Simulation summary

compound, space group, theory, result
Y5CuGa4, P4/mmm, DFT (r2SCAN), cell volume (10 atoms) 223.3 Å³; volume per atom 22.33 Å³
orthorhombic Cu2Si2S3O3, No. 25, rVV10, volume of the unit cell 166.0 Å³; number of atoms in the cell 10
monoclinic Sn6S2Se3Te, No. 10, MACE-MPA-0 (machine-learned potential), unit cell volume 331.6 Å³; number of formula units Z 1; volume per atom 27.63 Å³
PdTe, F-43m, DFT (r2SCAN), unit-cell volume (Z = 4) 215.4 Å³; volume per atom 26.93 Å³
monoclinic Hg2(AsO4)F, No. 15, DFT (r2SCAN), volume of the conventional unit cell 985.6 Å³; number of formula units Z 8
monoclinic La3YPd4O10, No. 6, DFT (PBEsol), conventional cell volume 239.9 Å³; number of formula units Z 1
monoclinic ordered Ba0.25Ca0.75AgSn, No. 5, DFT (r2SCAN), cell volume V (24 atoms) 627.2 Å³
Rb2AgVO4, Cmc21, PBE+U, unit cell volume 641.6 Å³; number of atoms in the cell 32
monoclinic Pd2Ni2SnSi3, No. 6, PET-OMat-S (machine-learned potential), volume of the conventional unit cell 119.2 Å³; number of formula units Z 1
tetragonal Li2UO4, No. 139, SevenNet-0 (machine-learned potential), cell volume V 198.7 Å³; number of formula units Z 2; volume per atom 14.20 Å³
triclinic Ag2InAlO2Se2, No. 1, optPBE-vdW, unit cell volume 162.6 Å³; number of formula units Z 1
Nb3W, Fm-3m, PET-OMAD-S (machine-learned potential), unit cell volume 272.1 Å³; number of atoms in the cell 16
cubic ordered PbTe0.75Se0.25, No. 221, DFT (LDA), volume of the unit cell 253.9 Å³; number of atoms in the cell 8
NdIrSi3, I4mm, DFT (r2SCAN), unit-cell volume 177.0 Å³; number of atoms in the cell 10
Mg2Hg2S3Se, Cmm2, MACE-MPA-0 (machine-learned potential), unit cell volume 417.6 Å³; number of formula units Z 2
monoclinic Li4Sr3SnPbN6, No. 8, optB88-vdW, cell volume 463.2 Å³; number of atoms in the cell 30